DFT results

[r2SCAN+SOC] AuZn5 in P-62m, at 7.5 GPa: density of states within about 0.2 eV of the Fermi level = 0.149 states/eV per atom
[r2SCAN+rVV10] PtZrIrS5 in P2/m, No. 10: calculated band gap = 0.00 eV
[r²SCAN] AgAl6 in R-3m: interband ε2 (0.5 eV) = 248, interband ε2 (0.75 eV) = 140, interband ε2 (1 eV) = 92, interband ε2 (1.25 eV) = 62, interband ε2 (1.5 eV) = 42, interband ε2 (2 eV) = 28
[PBEsol] LaGaTe2 in Pmn2_1, No. 31: volume = 28.3 Å³ per atom
[r²SCAN] HfNb8 in C2/m, No. 12: colour CIELAB (L*) = 78, colour CIELAB (a*) = 3, colour CIELAB (b*) = -1, colour CIELAB (C*) = 3
[MACE-MPA-0 (machine-learned potential)] 4H-elemental silver in P6_3/mmc, No. 194, uniaxially strained by -2.4% along [11-20]: lowest optical phonon at the zone centre (negative if imaginary) = 42.27 cm⁻¹
[HSE06] manganese(II) orthophosphate in P-1, No. 2: sizes of the largest moments within atomic spheres (Mn) = 4.22 μB
[r²SCAN] Ti7MnAl24 in P4mm, No. 99: bulk modulus = 113 GPa
[PET-OMAD-S (machine-learned potential)] MgPtRhIn in F-43m, No. 216 (remark: without LO-TO splitting): highest zone-center phonon frequency = 278 cm⁻¹
[r²SCAN] BiCu2F6 in C2/m, No. 12: mean phonon frequency = 201 cm-1, Debye temperature of the mean phonon frequency = 385 K, widest phonon gap = 0 cm-1, zero point energy = 37.3 meV/atom, isochoric specific heat at 298 K = 0.453 J/(g K)
[r²SCAN] Y2Au4Zn5 in Fmmm, No. 69: states at the Fermi level = 0.27 per eV per atom
[r²SCAN] SrCaAgSi3 in Fmmm, No. 69: nearest neighbours (Si–Si) = 2.35 Å, nearest neighbours (Ag–Si) = 2.44 Å, nearest neighbours (Sr–Si) = 3.25 Å, nearest neighbours (Ca–Ag) = 3.30 Å
[r²SCAN] ZrPtAl in P-62m, No. 189: absorption of a small sphere in water (400 to 700 nm) = 14 μm²/μm³, absorption of a small sphere in water (700 to 1350 nm) = 4.7 μm²/μm³
[r²SCAN] Sr3WO5Cl2 in Cmcm, No. 63: formation energy = -2.95 eV per atom
[LDA] Rb2SiH5F(100) surface in I4mm, No. 107, 8.6 Å thin film: surface ionization energy = 4.37 eV
[r²SCAN] Pd3AuSn in C2/c, No. 15: states at Fermi level with spin-orbit coupling = 0.39 per eV per atom
[r2SCAN with HSE06's opening] a-SiO2/largely crystalline HfO2 with a dipole layer of mixed oxide, 75% Na plus 25% Ta (remark: a learned potential made the glass): calculated slab gap = 4.646 eV
[r²SCAN] FeSi-type TcSi: net magnetic moment = 0.00 μB per atom
[r2SCAN+rVV10] Ba2Zr6BBr17 in I4/m: energy above hull = 0.0 meV/atom, cohesive energy = 4.59 eV/atom, density = 4.89 g/cm³
[revPBE] CdI2-type vanadium dichloride in P-3m1, No. 164 (remark: it relaxed far from the starting structure): calculated band gap = 1.58 eV
[r²SCAN] Ti2PdCuGa2 in P-6m2, No. 187: resistivity times mean free path along worst axis = 25.7 ×10⁻¹⁶ Ω m², spin polarisation of current = -43 %
[r2SCAN+U] Zn15Ni13Mn2O30(OH)2 in Cm, No. 8: bulk modulus = 183 GPa
[PBEsol] MgZr2Sn in P4/mmm: density of states within about 0.2 eV of the Fermi level = 0.802 states/eV per atom, mean Fermi velocity = 4.145 10⁵ m/s, shear modulus (Hill average) = 47.51 GPa, Young's modulus (Hill average) = 121.9 GPa, elastic constant C11 = 129.3 GPa, elastic constant C12 = 75.96 GPa
[r2SCAN50] ordered InSe0.25S0.75 in Cm, No. 8, (100)-plane biaxial strain: +1%: calculated band gap = 3.47 eV
[HSE06] Cd2Hg3STe4 in R3m: calculated smallest direct gap = 0.180 eV
[r²SCAN] Cu12Au3Zn in P4/mmm, No. 123: resistivity times mean free path along worst axis = 8.56 ×10⁻¹⁶ Ω m²
[r2SCAN+U shifted to the HSE06 gap] Sr3LaCo4O12 in Pm: calculated onset above band gap = 0.13 eV, onset of direct absorption at 10 per μm = 3.30 eV, direct absorption at 589 nm = 0.00 per μm, efficiency of an ideal solar cell 0.5 μm thick by direct absorption = 14.8 %
[r2SCAN+U] Mn3FeO8 in P6_3mc, No. 186: electron mass (in the ab plane) = 6.3 m_e, electron mass (along c) = 36 m_e
[HSE06] Nb5Ga3(101) surface in I4/mcm, No. 140, 9.0 Å thin film (remark: doubtful: it includes the strain energy of another functional's geometry): surface energy = 2.33 J/m²
[r²SCAN] CaIrAl5 in P4/mmm, No. 123: states at the Fermi level per eV per atom of its element (Ca 3d) = 0.33, states at the Fermi level per eV per atom of its element (Ir 5d) = 0.26, states at the Fermi level per eV per atom of its element (Al 3p) = 0.23
[r2SCAN+rVV10] Ge0.25Sn0.75S in Pnma, No. 62, random solid solution: mixing energy = 5.1 meV/atom, interaction parameter = 0.054 eV per shared site, density = 4.86 g/cm³, volume above Vegard's law = 0.4 %
[r²SCAN] HfZr2Ni2Rh2As4 in Pm, No. 6: field gradient Vzz (Hf) = -12.0 ×10²¹ V/m², field gradient's asymmetry (Hf) = 0.83, quadrupole coupling size (Hf) = 975 MHz, highest NQR line (Hf) = 193 MHz